DFT results

| Formula | Space group | Case | Theory | Result |
|---|---|---|---|---|
| tetragonal Ga3 In1 Pd4 Y2 | P-4m2 | - | r2SCAN meta-GGA | reflectivity at 450 nm 39 %; reflectivity at 550 nm 54 %; reflectivity at 633 nm 65 %; reflectivity at 650 nm 67 % |
| tetragonal F2 Sr2 Te1 | I4/mmm | fluorine self-interstitial | r2SCAN with HSE06 band edges | zero-phonon line energy E_ZPL for capture of an electron by the defect with charge 0 2.37 eV; relaxation energy E_rel (electron capture, initial charge 0) 0.97 eV; mean phonon energy ħω for electron capture at q = 0 34 meV; lower bound on the Huang–Rhys factor S for electron capture in charge state 0 28.1; classical nonradiative multiphonon (NMP) barrier for electron capture in charge state 0 0.51 eV; vertical emission energy for radiative electron capture by the 0 state 1.40 eV |
| tetragonal Au5 Li2 Ni13 | I-4 | dopants far apart | PBEsol+DMFT | largest long-lived d-shell local moment in the paramagnetic state 0.396 μB; largest instantaneous d-electron local moment 1.020 μB |
| monoclinic C2H8I2N4S2 | C2/c | - | r2SCAN+rVV10 shifted to the HSE06 gap | direct absorption edge (α = 1 μm⁻¹) 3.37 eV; calculated excess of the optical onset over the energy gap 0.21 eV; direct absorption edge (α = 10 μm⁻¹) 3.48 eV; α_dir(589 nm) 0.00 per μm; limiting efficiency of a 0.5-micrometre-thick solar cell based on the direct absorption spectrum 1.9 % |
| thortveitite-type In2Si2O7 | - | -2.4% strain applied along the [010] axis | DFT (PBEsol) | minimum optical phonon frequency ω_min at the Γ point (imaginary modes negative) 106.9 cm-1; relative permittivity ε_r (electronic contribution, averaged over directions) 3.514; polarization-averaged long-wavelength refractive index 1.875 |
| cubic Ag1 Cu1 Mg1 Pd1 | F-43m | - | r2SCAN meta-GGA | 400–700 nm absorption cross section per volume of a sphere in water in the small-particle limit 34 μm²/μm³; 700–1350 nm absorption cross section per volume of a sphere in water in the small-particle limit 1.5 μm²/μm³ |
| triclinic C15H14N4O | P-1 | - | r2SCAN+rVV10 | m_e* 13.00 mₑ |
| ScPtPdIn | F-43m | - | HSE12 | minimum optical phonon frequency ω_min at the Γ point (imaginary modes negative) 79.85 cm-1 |
| cubic Al4 Ca3 Pd4 | I-43m | - | r2SCAN meta-GGA | number of electrons in occupied 4d states per Pd atom 9.5; Pd 4d-band center vs. E_F (occupied states) -3.42 eV; number of electrons in occupied 3p states per Al atom 2.4; Al 3p-band center vs. E_F (occupied states) -2.85 eV |
| tetragonal Bi1 Cd1 I1 O2 | I4mm | - | MACE-MPA-0 (machine-learned potential) | mean atomic volume 21.5 Å³/atom |
| orthorhombic Al1 Be1 O4 Ti1 | Pnma | - | harmonic phonons (r2SCAN+U, with PBEsol+U's Born charges) | softest zone-centre optic mode frequency (r²SCAN+U, negative when imaginary) -815 cm-1; highest Γ-point phonon frequency without LO-TO splitting (r2SCAN+U) 929 cm-1; lowest phonon frequency at cell-doubling wave vectors (r2SCAN+U, negative if imaginary) -695 cm-1; wavenumber of the largest imaginary mode at the r²SCAN+U level (written as negative, 0 if absent) -815 cm-1; top of the r²SCAN+U phonon spectrum 1022 cm-1 |
| LaScGa4 | P6/mmm | - | r2SCAN meta-GGA | abs(C_Q) for Sc 5.50 MHz; highest Sc NQR frequency 1.18 MHz; electric field gradient V_zz at Ga 3.40 ×10²¹ V/m²; η_Q(Ga) 0.00; abs(C_Q) for Ga 14.1 MHz; highest Ga NQR frequency 7.03 MHz |